r2SCAN+rVV10 run on trigonal Al₂PSe in P3̄m1, No. 164 finished: enthalpy of formation = -0.7 eV per atom
r²SCAN run on La0.125Bi0.875VO4 in I41/amd, random alloy finished: enthalpy of formation = -2.3 eV per atom
PBEsol run on monoclinic InAlSb₂ in Cm, No. 8 finished: enthalpy of formation = 0.0 eV per atom
r2SCAN+U run on orthorhombic MgZnMnSiO₆ in Cmce, No. 64 finished: enthalpy of formation = -2.4 eV per atom
r²SCAN run on HfCr4Al in F-43m finished: enthalpy of formation = 0.1 eV per atom
r²SCAN run on hexagonal Y₂CuGeBi in P6₃/mmc, No. 194 finished: enthalpy of formation = -0.9 eV per atom
r²SCAN run on tetragonal MgNbVO₆ in P4₂nm, No. 102 finished: enthalpy of formation = -2.7 eV per atom
vdW-DF3-opt1 run on tetragonal MgCdSSe in P4/mmm, No. 123 (remark: doubtful: it includes the strain energy of another functional's geometry) finished: enthalpy of formation = -1.0 eV per atom
r²SCAN run on monoclinic BaAu₄ in C2/m, No. 12 finished: enthalpy of formation = -0.5 eV per atom
r²SCAN run on monoclinic La₃FeAg in C2/m, No. 12 finished: enthalpy of formation = 0.0 eV per atom
PET-OMat-S (machine-learned potential) run on tetragonal La₂CuGeAl₆ in P4mm, No. 99 finished: enthalpy of formation = -0.4 eV per atom
PBEsol run on tetragonal ZrPdAg in I4mm, No. 107 finished: enthalpy of formation = -0.5 eV per atom
r²SCAN run on CsMn(SCN)3 in P21/c finished: enthalpy of formation = -0.3 eV per atom
r2SCAN+D3(BJ) run on orthorhombic yttrium monosilicide in Cmcm, No. 63 finished: enthalpy of formation = -0.9 eV per atom
MS0 run on tetragonal Fr₄TlBr₅ in I4, No. 79 (remark: doubtful: it includes the strain energy of another functional's geometry) finished: enthalpy of formation = -1.7 eV per atom
r2SCAN+rVV10 run on monoclinic Tl₂Hg₂PdCl₈ in C2/m, No. 12 finished: enthalpy of formation = -1.0 eV per atom